Computed values

| crystal | space group | system | method | remark | result |
|---|---|---|---|---|---|
| ZnVGe | P4/nmm | - | r²SCAN | - | resistivity times mean free path, ρλ (along c) 25.24 10⁻¹⁶ Ω m² |
| RbYbSe2 | R-3m | +1% (0001) biaxial strain, out-of-plane dimension fixed | r²SCAN | doubtful: two programs disagree under PBEsol | mean in-plane stress, positive in tension 0.993 GPa |
| SrGeRuO6 | P-31c | - | r2SCAN and HSE06 | - | electronic permittivity 4.84; ionic permittivity 10.5; refractive index 2.20; birefringence 0.505; reflectance below the gap 0.141; electronic polarisability 16.0 Å³ per formula unit |
| CaAgAu | C2/m | - | r²SCAN | - | colour CIELAB (L*) 84; colour CIELAB (a*) -5; colour CIELAB (b*) 1; colour CIELAB (C*) 5 |
| zinc(II) sulfide (ZnS) | - | nitrogen diffusing interstitially, zinc-blende, 1+ charge state, unpaired electrons: 2 | CCSD(T) embedded in RPA+ | If the spin changes on the way, to 0 unpaired electrons, the barrier in r2SCAN could be as low as 1.32 eV; If the spin changes on the way, to 0 unpaired electrons, the barrier in HSE06 could be as low as 1.35 eV; In r2SCAN, in the smaller cell, this record's own spin lies at only 1.59 eV at the highest saddle of the path with 0 unpaired electrons; this method missed its lab check | migration barrier (in all three dimensions) 2.03 eV |
| 2H-tungsten(IV) selenide | - | ruthenium in an interstitial position | HSE06 | - | transition level above valence band (-1/-2) 1.40 eV; transition level below conduction band (-1/-2) 0.12 eV |
| YSc2Zn9 | R-3m | - | r²SCAN | metallic, and in good metals electrons carry most of the heat | bulk over shear modulus 1.70; longitudinal sound speed 5.05 km/s; transverse sound speed 2.90 km/s; mean sound speed 3.22 km/s; Debye temperature 376 K; minimum lattice thermal conductivity 0.93 W/(m K) |
| LiSc2SnO | P4/mmm | - | r²SCAN | - | quadrupole coupling size (O) 0.390 MHz; highest NQR line (O) 0.117 MHz |
| Rb2K2OI2 | I4/mmm | tellurium-for-iodine substitution, at the chemical potential limit most favorable to the defect | r2SCAN+rVV10 with HSE06 band edges | further charges may be stable | formation energy with Fermi level at valence band top (charge 0) 0.66 eV; formation energy with Fermi level at valence band top (charge -1) 1.61 eV |
| ReCoGe | P63/mmc | - | PET-OMat-S (machine-learned potential) | - | formation energy 0.17 eV per atom |
| Cs4ZnBi2 | C2221 | - | r2SCAN+rVV10 | - | quadrupole coupling size (Bi) 290 MHz; highest NQR line (Bi) 47.3 MHz |
| W26S53 | P1 | - | HSE06 | - | calculated least direct gap 1.73 eV |
| LiPd2Sn2 | P-3m1 | - | r²SCAN | - | colour CIELAB (L*) 78; colour CIELAB (a*) 0.00; colour CIELAB (b*) -5; colour CIELAB (C*) 5 |
| Ba2Pb(AsO4)2 | R-3m | - | r2SCAN shifted to the HSE06 gap | - | refractive index at long wavelengths 1.91; electronic permittivity 3.63; refractive index at 589 nm 1.94; birefringence at long wavelengths 0.029; birefringence at 589 nm 0.029; Abbe number 38 |
| SrFe2ScAsO3(110) surface | I4mm | - | r²SCAN | - | surface energy 0.98 J/m² |
| SnHg6S3Te4 | Cm | - | PBEsol | doubtful: the gap is so narrow that the bands may be inverted | hole mass (harmonic mean over directions) 0.306 m_e |
| Ti4Ir2Zn3 | C2/m | - | r²SCAN | - | permittivity at 633 nm (ε1) 1.5; permittivity at 633 nm (ε2) 20 |
| Cu2TlAlS4 | I-4 | - | r2SCAN+D3(BJ) | doubtful: it includes the strain energy of another functional's geometry | formation energy -0.67 eV per atom |
| WMoCr2 | P4/mmm | - | r²SCAN | - | bulk modulus 262 GPa |
| vanadia (V2O5) | Cc | oxygen-site vacancy, 4a site at (0.52, 0.16, 0.02) | DD-RSH-CAM | further charges may be stable | transition level below conduction band (+2/+1) 2.93 eV |
| amorphous C46Si24H19N11 at 2.777 g/cm³ | - | - | r2SCAN+rVV10 | a learned potential made the glass | Cahill-Pohl minimum thermal conductivity at 300 K 1.8 W/(m K); Cahill-Pohl minimum thermal conductivity at high temperature 3.2 W/(m K); longitudinal speed of sound 11.0 km/s; transverse speed of sound 6.24 km/s |
| Li2Fe3Ir8Al3 | Pm-3m | - | r²SCAN | - | formation energy -0.53 eV per atom |
| Cs2CdZn2S4 | C2/m | - | HSE06 | - | calculated least direct gap 3.18 eV; calculated band gap with spin-orbit coupling 3.13 eV |
| Pt_Ti at the C54-TiSi2(311)/Si(111) interface | - | 1.3 x 10^14 cm^-2 | HSE06 | another sort of site lies lower; the contact is strongly strained; an idealized interface; the same calculation in r2SCAN failed its lab check | segregation energy (from the interior of C54-TiSi2) -1.49 eV |
| anti-CdI2-type dititanium monoxide | - | - | r²SCAN | - | unscreened plasma energy of free electrons 3.80 eV; least unscreened plasma energy over polarisations 3.19 eV; lowest plasmon 6.72 eV; sunlight absorbed by an opaque piece 47 %; daylight through a 10 nm film 27 %; width of hyperbolic range 0.00 eV |
| YZn3Co2 | Cmmm | - | PBEsol | - | calculated band gap 0.00 eV |
| La2PdZn4Ge3 | P-4m2 | - | r²SCAN | - | quadrupole coupling size (Pd) 73.2 MHz; highest NQR line (Pd) 21.9 MHz |
| CsRbTeF6 | P3 | - | HSE06 | - | volume 19.8 Å³ per atom |
| RhPt2Al3 | P4/mmm | - | r²SCAN | - | elastic constant (C11) 239 GPa; elastic constant (C12) 180 GPa; elastic constant (C13) 200 GPa; elastic constant (C33) 225 GPa; elastic constant (C44) 94.5 GPa; elastic constant (C66) 90.0 GPa |
| Ca2Ir2InSn3 | Cm | - | r²SCAN | - | elastic constant (C11) 121 GPa; elastic constant (C12) 49.4 GPa; elastic constant (C13) 50.3 GPa; elastic constant (C22) 153 GPa; elastic constant (C23) 85.9 GPa; elastic constant (C33) 121 GPa |
| 1T-NbSe2 | P-3m1 | - | r2SCAN+D3(BJ) | - | density of states within about 0.4 eV of the Fermi level 0.522 states/eV per atom |
| Sr2NaO2I | R-3m | - | r²SCAN | - | calculated band gap 1.86 eV |